ZrB2 in contact with β-Ga2O3(100); r²SCAN; energy per unit interface area -1.63 J/m2
Al3RhS6 [R-3], +0.8% uniaxial strain along [0001]; r²SCAN; min. optical phonon freq. at Γ (imag. as negative) 155.2 cm-1; ⟨ε_∞⟩ 9.602; mean long-wavelength refractive index 3.099
In3Te [R-3m]; the RPA on the bulk modulus (on r²SCAN's orbitals); bulk modulus in the random-phase approximation 38.7 GPa
Au2Pd6Ti [C2/m]; r²SCAN; reflectivity at 450 nm 62 %; reflectivity at 550 nm 65 %; reflectivity at 633 nm 65 %; reflectivity at 650 nm 66 %
Cu2O3Ti [P4/mmm]; HSE06; volume per atom 32 Å³/atom
Ge2In2Sr3 [Immm]; r²SCAN; orbital-resolved DOS at E_F for Sr 4d (eV⁻¹ per Sr atom) 0.31; orbital-resolved DOS at E_F for In 5s (eV⁻¹ per In atom) 0.033; orbital-resolved DOS at E_F for In 5p (eV⁻¹ per In atom) 0.22; orbital-resolved DOS at E_F for Ge 4s (eV⁻¹ per Ge atom) 0.002; orbital-resolved DOS at E_F for Ge 4p (eV⁻¹ per Ge atom) 0.16
GeO4Ti [P21/c], Al_Ti, in the growth that favours it most; r²SCAN with HSE06 band edges (remark: further charges may be stable); formation energy in the +1 charge state with the Fermi level at the valence band maximum 1.78 eV; formation energy in the -1 charge state with the Fermi level at the valence band maximum 1.62 eV
La3AlO [Pm-3m]; SCAN; volume per atom 25 Å³/atom